First-principles data

Compound, Symmetry, Method, Splitting of the top two valence bands [eV]
TiNb2O7, #8, r2SCAN meta-GGA, 0.21